| Formula | Symmetry | Theory | Result |
|---|---|---|---|
| C14H11N5 | P-1, no. 2 | r2SCAN+rVV10 | elastic tensor component C44 8.2 GPa; elastic tensor component C55 6.4 GPa; elastic tensor component C66 7.2 GPa; elastic tensor component C14 2.5 GPa; elastic tensor component C15 -0.2 GPa; elastic tensor component C16 -5.2 GPa |
| GaCuPtMg3Y3 | P-6, no. 174 | r²SCAN | elastic tensor component C11 95.7 GPa; elastic tensor component C12 45.2 GPa; elastic tensor component C13 64.5 GPa; elastic tensor component C33 94.7 GPa; elastic tensor component C44 48.5 GPa |
| MnGeTeO6 | P312 | r2SCAN+U | elastic tensor component C11 318 GPa; elastic tensor component C12 144 GPa; elastic tensor component C13 69.4 GPa; elastic tensor component C33 161 GPa; elastic tensor component C44 46.5 GPa; elastic tensor component C15 -1.7 GPa |
| Bi4Sn3Ba2 | P-1, no. 2 | r2SCAN+rVV10 | elastic tensor component C11 67.3 GPa; elastic tensor component C12 31.6 GPa; elastic tensor component C13 25.5 GPa; elastic tensor component C22 63.3 GPa; elastic tensor component C23 26.6 GPa; elastic tensor component C33 39.3 GPa |
| Sc8GeAs3Se4 | R-3m | r²SCAN | elastic tensor component C11 162 GPa; elastic tensor component C12 44.6 GPa; elastic tensor component C13 54.8 GPa; elastic tensor component C33 145 GPa; elastic tensor component C44 69.6 GPa; elastic tensor component C14 -16.2 GPa |
| MoCrSe4 | P-6m2, no. 187 | r2SCAN+rVV10 | elastic tensor component C11 149 GPa; elastic tensor component C12 40.6 GPa; elastic tensor component C13 17.0 GPa; elastic tensor component C33 35.2 GPa; elastic tensor component C44 7.7 GPa |
| Co2Y5Si | I4/mcm, no. 140 | r²SCAN | elastic tensor component C11 107 GPa; elastic tensor component C12 40.0 GPa; elastic tensor component C13 53.0 GPa; elastic tensor component C33 71.3 GPa; elastic tensor component C44 40.7 GPa; elastic tensor component C66 29.5 GPa |
| AlZn4Cu | Fmmm, no. 69 | r²SCAN | elastic tensor component C44 40.3 GPa; elastic tensor component C55 33.9 GPa; elastic tensor component C66 6.5 GPa |